Simulation summary

[HSE06 fit to orders] orthorhombic HfV4O6 (hafnium vanadium oxide) (#62), transition: Néel: mean-field Néel temperature by the fit to orders in HSE06 = 1322 K, Curie-Weiss temperature by the fit to orders in HSE06 = -1821 K, magnon bandwidth by the fit to orders in HSE06 = 256 meV, magnon speed by the fit to orders in HSE06 = 57.1 km/s
[r2SCAN + spin-orbit coupling] tetragonal intermetallic TaV2Co5 (#139): magnetic hardness parameter = 0.76, bound on the energy product = 183 kJ/m³, spin magnetisation = 0.96 T
[r2SCAN with HSE06 band edges] dolomite calcium magnesium carbonate (#148), Ca-site Li (remark: further charges may be stable): transition level above valence band (0/-1) = 2.04 eV, transition level below conduction band (0/-1) = 5.17 eV
[HSE06 hybrid DFT] tetragonal intermetallic ScPt6Al (#123): energy of formation = -1.03 eV/atom
[r2SCAN+rVV10] orthorhombic Na2AgHgCl5 (sodium silver mercury chloride) (#36): mean Bader basin volume (Na) = 9.8 Å³, mean Bader basin volume (Ag) = 22.3 Å³, mean Bader basin volume (Hg) = 19.7 Å³, mean Bader basin volume (Cl) = 30.9 Å³
[r2SCAN meta-GGA] W4Fe3 (P6/mmm): shear modulus = 98.0 GPa, Young's modulus = 261 GPa, Poisson ratio = 0.33, density = 15.5 g/cm³, hydrostatic bulk modulus = 256 GPa, universal anisotropy index = 0.75
[r2SCAN meta-GGA] orthorhombic intermetallic Ca2Ag5 (#72): plasma frequency = 4.40 eV, rms Fermi velocity = 6.40 ×10⁵ m/s, resistivity times mean free path = 17.2 ×10⁻¹⁶ Ω m², lowest plasma frequency = 4.17 eV, highest plasma frequency = 4.74 eV, resistivity times mean free path along best axis = 15.6 ×10⁻¹⁶ Ω m²
[optB88-vdW] AgIn3Sb2Te2 (P-4m2), +2% biaxial strain in the (001) plane: energy relative to the unstrained cell = 3.507 meV/atom, mean in-plane stress, positive in tension = 0.754 GPa
[r2SCAN meta-GGA] Cu2PSe4 (I-42m): nearest neighbours (P–Se) = 2.24 Å, nearest neighbours (Cu–Se) = 2.38 Å
[r2SCAN meta-GGA] rhombohedral AsO3Pu3 (#148): volume = 19.8 Å³/atom
[r2SCAN meta-GGA] tetragonal intermetallic MgRh4Al3 (#123) (remark: metallic, and in good metals electrons carry most of the heat): bulk over shear modulus = 1.69, longitudinal sound speed = 6.57 km/s, transverse sound speed = 3.78 km/s, mean sound speed = 4.20 km/s, Debye temperature = 526 K, minimum lattice thermal conductivity = 1.4 W/(m K)
[HSE06 hybrid DFT] monoclinic Ag2HgSe2SiTe2 (#5): theoretical least direct gap = 1.01 eV, theoretical band gap with spin-orbit coupling = 0.86 eV, theoretical least direct gap with spin-orbit coupling = 0.86 eV
[r2SCAN+rVV10] non-crystalline silicon-boron-nitrogen-hydrogen (10 at.% Si, 20 at.% B, 30 at.% N and 40 at.% H, 2.261 g/cc) (remark: a learned potential made the glass): harmonic heat capacity (100 K) = 0.215 J/(g K), harmonic heat capacity (150 K) = 0.400 J/(g K), harmonic heat capacity (200 K) = 0.590 J/(g K), harmonic heat capacity (250 K) = 0.780 J/(g K), harmonic heat capacity (300 K) = 0.959 J/(g K), harmonic heat capacity (400 K) = 1.27 J/(g K)
[r2SCAN meta-GGA] monoclinic intermetallic TiIrSn (#8): energy above hull = 0.0 meV/atom, cohesive energy = 5.75 eV/atom, density = 10.58 g/cm³, formation energy with spin-orbit coupling = -0.719 eV/atom
[r2SCAN meta-GGA] monoclinic K2Be3Se4 (potassium beryllium selenide) (#13): theoretical band gap = 3.58 eV
[r2SCAN meta-GGA] rhombohedral Tl2Cu3AcF12 (thallium copper actinium fluoride) (#166): magnetisation = 0.17 T, spin polarisation at Fermi level = -100 %
[r2SCAN+rVV10] orthorhombic Ba3PtAs4 (barium platinum arsenide) (#71): sunlight absorbed by an opaque piece = 66 %, daylight through a 10 nm film = 40 %, width of hyperbolic range = 0.00 eV, mean interband ε2 from 800 to 2500 nm = 5.5
[r2SCAN meta-GGA] orthorhombic intermetallic Ca3Y3Ni4 (#38): plasma frequency = 2.24 eV, rms Fermi velocity = 2.39 ×10⁵ m/s, resistivity times mean free path = 27.5 ×10⁻¹⁶ Ω m², lowest plasma frequency = 2.03 eV, highest plasma frequency = 2.51 eV, resistivity times mean free path along best axis = 25.3 ×10⁻¹⁶ Ω m²
[r2SCAN+U] trigonal uranium sesquioxide (#164): energy of formation = -3.16 eV/atom
[r2SCAN+U] tetragonal ScHfWO6 (scandium hafnium tungsten oxide) (#102): gap slope with pressure = -5.0 meV/GPa, theoretical gap slope with log volume = 1.10 eV, theoretical least direct gap slope with log volume = 1.12 eV, log moment slope with log volume = 0.25, hydrostatic bulk modulus = 220 GPa
[r2SCAN+rVV10 with HSE06 band edges] trigonal intermetallic BaMg2Bi2 (#164), interstitial Mg (remark: further charges may be stable): unpaired electrons (charge +2) = 0.00, unpaired electrons (charge +1) = 1, unpaired electrons (charge 0) = 0.00
[r2SCAN+U+rVV10] rhombohedral K2CoBr6 (potassium cobalt bromide) (#166): states at the Fermi level = 0.48 per eV per atom
[r2SCAN meta-GGA] Ge2N (Cc): net moment = 0.00 μB/atom
[r2SCAN meta-GGA] monoclinic intermetallic Ir2Ga9 (#7): elastic constant (C11) = 212 GPa, elastic constant (C12) = 74.1 GPa, elastic constant (C13) = 46.0 GPa, elastic constant (C22) = 205 GPa, elastic constant (C23) = 78.1 GPa, elastic constant (C33) = 190 GPa
[r2SCAN, against HSE06's band edges] triclinic CaO5Si2, Ag interstitial: defect's donor level, below the conduction-band bottom = 1.87 eV, defect's acceptor level, above the valence-band top = 5.07 eV, defect's deepest level, from the nearer band edge = 1.87 eV
[r2SCAN meta-GGA] Cs3Na2ScF9 (P-3m1): volume = 17.4 Å³/atom
[r2SCAN + spin-orbit coupling] α-bismuth tantalate, n-type carriers: Seebeck coefficient at 900 K (doping 1e+18 per cm³) = -733 μV/K, Seebeck coefficient at 900 K (doping 1e+19 per cm³) = -535 μV/K, Seebeck coefficient at 900 K (doping 1e+20 per cm³) = -338 μV/K, Seebeck coefficient at 900 K (doping 1e+21 per cm³) = -151 μV/K
[HSE06 hybrid DFT] monoclinic BiMnO6Te (#14): theoretical band gap = 2.91 eV
[r2SCAN with HSE06 band edges] Sn contact on AlSb(110) (remark: this method failed a lab check: a barrier's change between two contacts on one III–V crystal; this method failed a lab check: a barrier's change between two nitrides or other such compounds on Si or Ge): electron barrier = 0.94 eV, hole barrier = 0.63 eV
[r2SCAN with HSE06 band edges] rock-salt magnesium sulfide (#225), S-site Cl, in the growth environment that most promotes this defect (remark: further charges may be stable): formation energy with Fermi level at valence band top (charge +1) = -2.40 eV, formation energy with Fermi level at valence band top (charge 0) = 1.38 eV
[r2SCAN meta-GGA] orthorhombic Sc2GaB2 (scandium gallium boride) (#65): states at the Fermi level = 0.28 per eV per atom
[r2SCAN meta-GGA] BaAl4O7 (C2/c), at 600 K: frequency below which heat is carried in 100 nm grains (50%) = 135 cm-1, frequency below which heat is carried in 100 nm grains (90%) = 518 cm-1